First-principles data

* 1T-hafnium(IV) sulfide (P-3m1), conduction electrons: HSE06 + SOC highest power factor normalised by the relaxation time at 300 K with a Seebeck coefficient of magnitude no less than 100 microvolts per K 31 ×10¹⁰ W/(m K² s)
* Ta5Cr2 (R-3m): PBEsol density of electronic states g(E) within roughly 0.2 eV on either side of the Fermi level 1.089 states/eV per atom
* Zr3Co6Ga2 (Im-3m): r2SCAN 4p orbital population per Ga atom (occupied states) 2.7, mean energy of the filled gallium 4p states measured from the Fermi level -3.44 eV
* HfZn2Al (P4/mmm): r2SCAN unscreened intraband plasma energy 5.24 eV, minimum Drude plasma frequency over polarization directions 4.89 eV, lowest volume plasmon energy Ep 16.18 eV, total solar absorptance of an opaque surface 46 %, T_vis of a 10 nm film 24 %, spectral width of the indefinite-permittivity range 0.00 eV
* SrMg14CoO16 (Pmmm): r2SCAN+U main component Vzz of the EFG tensor at Sr -14.2 ×10²¹ V/m², η of the EFG at Sr 0.06, Sr quadrupolar coupling magnitude 104 MHz, highest zero-field quadrupole resonance frequency of the Sr nuclei 17.4 MHz, main component Vzz of the EFG tensor at Co 10.0 ×10²¹ V/m², η of the EFG at Co 0.88
* Ba3Cd2Sb4 (C2/m): r2SCAN+rVV10 imaginary part of the interband dielectric function at 3 eV 16, imaginary part of the interband dielectric function at 5 eV 6.5
* ZrSiTe4 (Cmc21): r2SCAN+rVV10 and r2SCAN average longitudinal optical (LO) phonon energy 19 meV
* NaPtAsS2 (Pca2_1): rev-vdW-DF2 calculated energy band gap 1.39 eV
* Ba3Ge6O9N4 (P3), gap: HSE06, wavelength: 589, thickness: 500: r2SCAN with independent particles and HSE06's gap spread in the absorption edge across light polarizations 0.01 eV, abs. coeff. (589 nm) 0.00 per μm, theoretical maximum solar cell efficiency for a film 500 nm thick 0.0 %, high-frequency dielectric constant ε∞ in the independent-particle approximation 3.34, νd 43.1
* chalcopyrite-type zinc silicon diphosphide: PBEsol conduction-band effective mass 0.34 m_e; vs experiment: electron mass = 0.11 m_e (300 K, Hall effect)
* amorphous Se-Ga-Ge (26 at.% Ga and 25 at.% Ge, balance Se): r2SCAN with HSE06's shift (remark: a learned potential made the glass; this method failed a lab check: Tauc gap, between like materials) calculated Tauc optical gap 1.053 eV
* Nd4MgIr (F-43m), (111) surface, ending in half a plane of Nd over Nd: r2SCAN work function Φ 2.63 eV
* SrLa2Te3 (P-3m1): r2SCAN+rVV10 resistivity–mean free path product along the worst axis 118 ×10⁻¹⁶ Ω m²
* Ba3Rh2Ga9 (Immm): r2SCAN average QTAIM atomic volume of Ba 27.1 Å³, average QTAIM atomic volume of Rh 22.9 Å³, average QTAIM atomic volume of Ga 21.0 Å³
* NiAuBi2 (P-3m1), on the lattice of NiAuSn2: PET-OMat-S (machine-learned potential) lowest zone-center optical phonon frequency (negative if imaginary) 103.2 cm⁻¹
* TmCuGe (P6_3/mmc), conduction electrons: r2SCAN + SOC (remark: The undoped crystal's own electrons and holes change the coefficient by 10 μV/K or more up to 10²¹ per cm³ at 300 K, up to 10²¹ at 600 K and up to 10²¹ at 900 K, and the second set's often at heavier doping and lower temperature too. Those values hang on the overlap, and on giving electrons and holes the same relaxation time. r2SCAN can close a real gap. In the DFT code and without spin-orbit coupling, HSE06 gives these bands no gap) absolute Seebeck coefficient S(T = 600 K) at doping level N = 1e+18 cm⁻³ -24 μV K⁻¹, absolute Seebeck coefficient S(T = 600 K) at doping level N = 1e+19 cm⁻³ -24 μV K⁻¹, absolute Seebeck coefficient S(T = 600 K) at doping level N = 1e+20 cm⁻³ -24 μV K⁻¹, absolute Seebeck coefficient S(T = 600 K) at doping level N = 1e+21 cm⁻³ -28 μV K⁻¹